DFT results

Sr$_2$CuAgF$_8$ (Fmmm, No. 69) by DFT-r2SCAN → crystal density 4.660 g/cm^3, average nearest-neighbor distance 2.066 Å, unit-cell edge length a 7.998 Å, cell length b 8.184 Å, c 10.86 Å, average bond length from Ag to its 4 closest atoms 2.071 Å
a-SnGaZnO$_x$ (Sn:Ga:Zn = 42:35:23) by r2SCAN+rVV10 (remark: a learned potential made the glass) → mass per unit volume 5.996 g/cm^3, E 116.562 GPa, average cation coordination 5.077, mean bond length 1.995 Å, formation energy -1.810 eV/atom
AcSnGe (Cmcm, No. 63) by DFT-r2SCAN → crystal density 7.72 g/cm^3, energy above the lowest-energy combination of other phases 16 meV/atom, atomization energy per atom 4.22 eV/atom, N(E$_F$) 0.56 per eV per atom
InNb4O6 (P4/mmm) by DFT-r2SCAN → crystal density 6.71 g/cm^3, energy above the lowest-energy combination of other phases 138 meV/atom, atomization energy per atom 6.32 eV/atom, N(E$_F$) 0.27 per eV per atom